Calculations on SnZn2SeTe2 (P3m1) with PET-OMat-S (machine-learned potential) yield a unit cell volume (6 atoms) of 190.6 Å³.
With DFT-PBEsol, we obtain for PdAuCuIn (Pmmm) a unit cell volume of 62.69 Å³ and a number of formula units Z of 1.
With DFT-PBEsol, we obtain for ordered Cd0.5Zn0.5Te (R3m) a unit cell volume (hexagonal axes, 12 atoms) of 369.5 Å³ and a volume per atom of 30.79 Å³.
Calculations on Y23Ir20 (P-3m1) with DFT (LDA) yield a unit cell volume (43 atoms) of 859.6 Å³.
With RPBE, we obtain for trieuropium tetrasulfide (I-43d) a unit cell volume of 658.3 Å³ and a number of formula units Z of 4.
With DFT (r2SCAN), we obtain for KNaSO4 (P3m1) a unit cell volume of 192.1 Å³ and a number of formula units Z of 2.
Calculations on ScNiSi3 (Cmmm) with r2SCAN+rVV10 yield a unit cell volume of 300.0 Å³ and a number of atoms in the cell of 20.
With DFT (r2SCAN), we obtain for LiAuF2 (R-3m) a unit cell volume (hexagonal axes) of 143.0 Å³ and a number of atoms in the cell of 12.
Calculations on ZrNbMo2Ge2 (Pmn21) with r2SCAN+D3(BJ)-ATM yield a unit cell volume of 199.8 Å³ and a number of formula units Z of 2.
With DFT-PBEsol, we obtain for CaIr2In2 (Fmmm) a unit cell volume of 424.6 Å³, a number of formula units Z of 4 and a volume per atom of 21.23 Å³.
With hybrid DFT (HSE06), we obtain for Cr3Pt2Au3 (Cmmm) (remark: not the ground state) a unit cell volume (16 atoms) of 260.1 Å³.
With r2SCAN+U, we obtain for Ca7Mn3F20 (R-3m) a unit cell volume (hexagonal axes) of 1156 Å³ and a number of atoms in the cell of 90.
Calculations on Si3CO8 (C2) with DFT-PBEsol yield a unit cell volume of 338.0 Å³ and a number of formula units Z of 2.
With hybrid DFT (HSE06), we obtain for CaB4O7 (Pmn21) a unit cell volume (24 atoms) of 193.9 Å³.
Calculations on MoSSe (P3m1) with PBE+D3(BJ) yield a unit cell volume of 221.3 Å³ and a number of formula units Z of 4.
Calculations on ScCoTe (P-43m) with DFT-PBEsol yield a unit cell volume (Z = 4) of 229.4 Å³ and a volume per atom of 19.12 Å³.